[r²SCAN] LaZrRh2 (P4/mmm, #123): bare plasma frequency ω_pl = 4.34 eV, rms electron group velocity at E_F = 4.51 ×10⁵ m/s, ρ_0 × λ = 12.6 ×10⁻¹⁶ Ω m², ω_p,min = 4.33 eV, max. plasma freq. = 4.35 eV, resistivity × MFP along the best axis = 12.5 ×10⁻¹⁶ Ω m²
[r2SCAN with HSE06 band edges] SrTiO3 (R-3c, #167), cobalt on the titanium site (remark: further charges may be stable; By its imaginary polar vibration the perfect crystal would distort at 0 K, and these numbers are for the undistorted form): no-phonon line energy for electron trapping by the defect in charge state 0 = 2.17 eV, reorganisation energy λ for electron capture by a centre of charge 0 = 0.73 eV, average phonon energy ⟨ħω⟩ for electron trapping at a defect of charge 0 = 74 meV, lower limit of the Huang-Rhys parameter for electron capture at q = 0 = 9.8, luminescence band maximum for radiative capture of an electron by the defect with charge 0 = 1.45 eV
[r²SCAN] Mn9Co7 (Pm-3m, #221): mean atoms-in-molecules (AIM) basin volume for Mn = 11.1 Å^3, mean atoms-in-molecules (AIM) basin volume for Co = 12.7 Å^3
[r²SCAN] Y2SiS5 (P21/c, #14): E above hull = 34 meV/atom, E_coh per atom = 5.22 eV per atom, mass per unit volume = 3.60 g/cm³
[r²SCAN] Ca2Ag5Zn2 (P4/mmm, #123): bare plasma frequency ω_pl = 5.94 eV, rms electron group velocity at E_F = 8.69 ×10⁵ m/s, ρ_0 × λ = 13.0 ×10⁻¹⁶ Ω m², ω_p,min = 4.74 eV, max. plasma freq. = 6.46 eV, resistivity × MFP along the best axis = 11.4 ×10⁻¹⁶ Ω m²
[r²SCAN] Ru3Al2Ge (Cmmm, #65), 99Ru Mössbauer spectroscopy: mean isomer shift δ with respect to metallic ruthenium = -0.48 mm/s
[r2SCAN with HSE06 band edges] Ba4Nb2O9 (P63/m, #176), thulium on the barium site, Wyckoff 4f, x = 1/3, y = 2/3, z = 0.14, chemical potentials most favourable to this defect: defect formation energy ΔH_D,q (q = +1, E_F = E_V) = -2.23 eV, defect formation energy ΔH_D,q (q = 0, E_F = E_V) = 1.77 eV, defect formation energy ΔH_D,q (q = -1, E_F = E_V) = 6.40 eV
[HSE06] wurtzite GaN (P63mc, #186): calculated E_g = 3.20 eV; vs measured: band gap = 3.4 eV (wurtzite, at Γ)
[PBEsol] Mn3Pb (Fm-3m, #225), at the lattice parameters of Mn3Ge (remark: doubtful): lowest zone-center optical phonon frequency (negative if imaginary) = 230.5 cm^-1
[r²SCAN] Sr3Au3Sn2 (Cmcm, #63): mean atoms-in-molecules (AIM) charge on Sr = 1.38 e, mean atoms-in-molecules (AIM) charge on Au = -1.24 e, mean atoms-in-molecules (AIM) charge on Sn = -0.21 e
[r²SCAN] SrAg2GeSe4 (I222, #23): modulus of rigidity = 15 GPa, elastic modulus = 40 GPa
[r2SCAN+rVV10] CrPSeS3 (C2/m): conduction-band effective mass = 0.84 m_e
[r2SCAN+rVV10] La4Si4I3 (C2/m, #12): La 5d projected DOS at the Fermi level (states/eV per La atom) = 0.38, La 4f projected DOS at the Fermi level (states/eV per La atom) = 0.086, Si 3p projected DOS at the Fermi level (states/eV per Si atom) = 0.18, I 5p projected DOS at the Fermi level (states/eV per I atom) = 0.033
[r2SCAN+rVV10] Tl2Mn2InSe6 (C2/m): mean atoms-in-molecules (AIM) basin volume for Tl = 29.4 Å^3, mean atoms-in-molecules (AIM) basin volume for Mn = 11.0 Å^3, mean atoms-in-molecules (AIM) basin volume for In = 16.6 Å^3, mean atoms-in-molecules (AIM) basin volume for Se = 29.7 Å^3
[r²SCAN] ZnAl6SnN8 (P-42m, #111): lattice parameter along the a axis = 4.486 angstrom, unit-cell edge length c = 8.861 angstrom, mass per unit volume = 4.265 g/cm³, avg. NN distance r_NN = 1.893 angstrom
[r²SCAN] AgGaCr4Se8 (F-43m, #216): Curie temperature = 134 K, T_ord (mean field) = 341 K, Curie–Weiss temperature = 341 K, bandwidth of spin-wave excitations = 78 meV, spin-wave stiffness = 73 meV Å², A_exch = 1.2 pJ/m